Simulation summary

Q: What does HSE06 + SOC give for electrons in monoclinic SeS (selenium monosulfide) in C2?
A: The peak τ-scaled power factor σS²/τ at room temperature under the constraint abs(S) ≥ 100 μV K⁻¹ is 13 ×10¹⁰ W/(m K² s).

Q: What does DFT-r2SCAN give for hexagonal Eu2PdSi3 in P6/mmm?
A: The ε2^inter(3 eV) is 11 and the ε2^inter(5 eV) is 7.2.